Q: What does r2SCAN meta-GGA give for CoNi2 in Pnma, #62?
A: The net moment m per formula unit is 3.3 μ_B.

Q: What does GGA-PBE give for huntite-type GdFe3(BO3)4 (remark: in its own antiferromagnetic order)?
A: The net magnetic moment is 0.00 μB per formula unit.

Q: What does r2SCAN meta-GGA give for HfVSe4 in Cmmm (remark: another spin order may be lower)?
A: The magnetic moment per formula unit is 1.12 μB.

Q: What does r²SCAN+U+rVV10 give for Rb2WBr5Cl in Fmm2, #42?
A: The total magnetic moment is 0.00 μB/formula unit.

Q: What does GGA-PBEsol give for ThCr2Si2-type LaIr2Si2?
A: The total magnetic moment is 0.00 μB per formula unit.

Task: estimate the r²SCAN+U result for CoCrO3(PO4) in P21.
Answer: net moment m per formula unit 0.00 μ_B

Q: What does GGA-PBEsol give for MgRuO4 in I4_1/a, #88 (remark: another spin order may be lower)?
A: The net moment per formula unit is 1.08 μB.

Task: estimate the r2SCAN meta-GGA result for Y2CoGe2 in C2/m.
Answer: total spin moment 0.49 μB per formula unit

Q: What does r²SCAN+rVV10 give for Ba3H5I in P-6m2?
A: The net moment is 0.00 μB/formula unit.

Task: estimate the r2SCAN meta-GGA result for Zn12GaAl3Sb8Te10 in P1.
Answer: magnetic moment 0.00 μB per formula unit

Task: estimate the r2SCAN meta-GGA result for TiMoSi4 in Cmmm, #65.
Answer: net magnetic moment 0.00 μB per formula unit

Q: What does optB88-vdW give for Co3Al2 in R-3m, #166 (remark: another spin order may be lower)?
A: The magnetic moment per formula unit is 2.58 μB.